First-principles data

Crystal  Symmetry  System  Method  Mean isomer shift against CaSnO3 or SnO2 [mm/s]
CaIrSn3  I4mm  119Sn Mössbauer spectrum  DFT-r2SCAN  2.05